Calculated properties

formula, space group, theory, result
CoNi, P-6m2, PET-OMat-S (machine-learned potential), unit cell volume (Z = 1) 21.60 Å³; volume per atom 10.80 Å³
MgB2C, "Cmcm, no. 63", DFT (r2SCAN), unit cell volume 303.4 Å³; number of atoms in the cell 32
intermetallic WCr, "Imma, no. 74", DFT (PBEsol), unit cell volume (Z = 4) 108.2 Å³; volume per atom 13.53 Å³
Cr6AlGe, Pm-3, hybrid DFT (HSE06), unit cell volume 92.28 Å³; number of atoms in the cell 8